Computed values

Calculations on PbCuAu2Te4 (#121) with optB88-vdW yield a DOS within ~0.2 eV of EF of 0.513 states/eV per atom.
With r²SCAN, we obtain for NiGaV3Se8 (R3m) an rms displacement of Ni along c at 298 K of 0.100 Å, a Ni RMS displacement ⊥ c at 298 K of 0.096 Å, an rms displacement of Ga along c at 298 K of 0.090 Å, a Ga RMS displacement ⊥ c at 298 K of 0.085 Å, an rms displacement of V along c at 298 K of 0.103 Å and a V RMS displacement ⊥ c at 298 K of 0.086 Å.
Calculations on Au4Rb3Cs12 (#229) with r²SCAN yield a ΔEf of -0.12 eV per atom.
Calculations on C8H17NSSi (#2) with HSE yield a theoretical smallest direct band-gap energy Eg,dir of 3.91 eV and a theoretical E_gap with SO coupling of 3.89 eV.
With r²SCAN, we obtain for V2O5 (Cc) a maximum longitudinal piezoelectric modulus e of 0.83 C/m², a longitudinal d_max of 33.5 pC/N, a highest piezoelectric d constant for shear deformation of 30.8 pC/N, an unsigned hydrostatic piezo coefficient dh of 29.5 pC/N, a longitudinal g_max of 198 mV m/N and a highest electromechanical coupling constant K² (thickness mode) of 14.8 %.
With r2SCAN+rVV10, we obtain for amorphous Ge22.7Ti10.7O66.7 (remark: a learned potential made the glass) a ρ of 3.75 g/cm^3.
Calculations on LiYbP4O12 (C2/c) (at 600 K) with r²SCAN yield an a-axis lattice thermal conductivity of a single 100 nm grain of 1.3 W m⁻¹ K⁻¹, a lattice thermal conductivity κL of an individual 100 nm crystallite along the b axis of 1.4 W m⁻¹ K⁻¹ and an intragrain lattice thermal conductivity along c for a grain size of 100 nm of 1.1 W m⁻¹ K⁻¹.
Calculations on electrons in Rb2PdC2 (P-3m1) with HSE06+SOC yield a Seebeck coefficient at 600 K and a carrier concentration of 1e+18 cm⁻³ of -604 μV/K, a Seebeck coefficient at 600 K and a carrier concentration of 1e+19 cm⁻³ of -407 μV/K, a Seebeck coefficient at 600 K and a carrier concentration of 1e+20 cm⁻³ of -216 μV/K and a Seebeck coefficient at 600 K and a carrier concentration of 1e+21 cm⁻³ of -69 μV/K.
With r2SCAN+rVV10, we obtain for amorphous Si26.8Al12.4B2.1O25.9N32.9 (remark: a learned potential made the glass) a harmonic lattice specific heat CV at 500 K of 0.984 J g⁻¹ K⁻¹ and a harmonic lattice specific heat CV at 600 K of 1.05 J g⁻¹ K⁻¹.
Calculations on the Sm 3d core level of Sm5Si3C (P63/mcm) (reference: fcc samarium, in space group 225) with r²SCAN yield a core-electron binding energy shift (ΔCEBE) of -0.16 eV, an initial-state component of the XPS chemical shift of -0.62 eV and a screening correction to the initial-state core-level shift of 0.45 eV.
Calculations on Zn4Cu2Mg (#139) with GGA-PBEsol yield a softest optical mode frequency at q = 0 (negative if unstable) of 82.23 cm⁻¹, a 300 K lattice-scattering resistivity in the basal plane of 7.487 μΩ-cm, a phonon-limited electrical resistivity ρc at 300 K of 11.34 μΩ-cm, an EPC constant λ of 0.391 and an electronic mean free path ℓ at 300 K of 12.66 nm.
Calculations on C2H3ClOS (#62) with HSE yield a theoretical smallest direct band-gap energy Eg,dir of 5.09 eV and a theoretical E_gap with SO coupling of 5.09 eV.
Calculations on Pt7Pd2Ba3 (#166) with r²SCAN yield a perceptual lightness L* of 80, a CIELAB red-green coordinate a* of 0.00, a CIE b* of 4 and a C* value in CIELAB color space of 4.
Calculations on NiCuF4 (#7) with r2SCAN+U yield an average net Bader charge per Cu atom of 1.46 e, an average net Bader charge per Ni atom of 1.51 e and an average net Bader charge per F atom of -0.74 e.
With r2SCAN+U, we obtain for K2FePu3O12 (C2/m) a first-neighbor distance r(Pu–O) of 1.85 Å, a first-neighbor distance r(Fe–O) of 1.97 Å and a first-neighbor distance r(K–O) of 2.82 Å.
Calculations on POCl3 (Pnma) with r2SCAN+rVV10 shifted to the HSE06 gap yield an energy at which direct absorption first reaches 1 per micrometre of 6.34 eV, a theoretical absorption onset relative to the band gap of 0.17 eV, an energy at which direct absorption first reaches 10 per micrometre of 6.53 eV, an absorption coefficient at 589 nm from direct transitions of 0.00 per μm and a photovoltaic efficiency limit of a 0.5 μm film from direct optical transitions of 0.0 %.